Simulation summary

crystal, symmetry, method, cell volume V [Å³], number of atoms in the cell
LaTe5, "P4/nmm, #129", r2SCAN+rVV10, 394.1, 12